When CaLaAu2Pb2 (space group P-3m1, No. 164) is calculated with HSE, the unit-cell volume is 157.6 Å³ and the number of atoms in the cell is 6. When SrAu2Si2 (space group I4/mmm, No. 139) is calculated with r²SCAN, the unit-cell volume is 198.6 Å³ and the number of formula units Z is 2. When Ti2FeCoSi (space group P4/nmm, No. 129) is calculated with r²SCAN, the unit-cell volume is 125.7 Å³ and the number of formula units Z is 2. We ran PET-OMAD-S (machine-learned potential) on rubidium azide (space group P4/mmm, No. 123) and found that its unit-cell volume is 76.82 Å³ and its number of atoms in the cell is 4. We ran r2SCAN+rVV10 on lead tungsten oxide (space group P2/c, No. 13) and found that its unit-cell volume (12 atoms) is 178.0 Å³. When ZnGa2S2Se2 (space group Cmm2, No. 35) is calculated with DFT-LDA (remark: doubtful), the unit-cell volume is 295.7 Å³, the number of formula units Z is 2 and the volume per atom is 21.12 Å³. When Sr3NCl3 (space group Pm-3m, No. 221) is calculated with PET-OMat-S+D3(BJ) (machine-learned potential), the unit-cell volume is 184.5 Å³, the number of formula units Z is 1 and the volume per atom is 26.36 Å³. When CsRb2Bi (space group Fm-3m, No. 225) is calculated with PET-OMat-S (machine-learned potential), the unit-cell volume is 784.6 Å³ and the number of formula units Z is 4. We ran r²SCAN on K2PbSnTe4 (space group I-42m, No. 121) and found that its unit-cell volume is 590.4 Å³ and its number of formula units Z is 2. We ran r²SCAN on CaLa3Al8 (space group R3m, No. 160) and found that its unit-cell volume (hexagonal axes, 36 atoms) is 796.0 Å³. We ran r²SCAN on Rh2NiSb (space group P4/mmm, No. 123) and found that its unit-cell volume (4 atoms) is 57.76 Å³. We ran GFN1-xTB (tight binding) on AlIn3N4 (space group P-43m, No. 215) and found that its unit-cell volume (8 atoms) is 127.9 Å³ and its volume per atom is 15.98 Å³.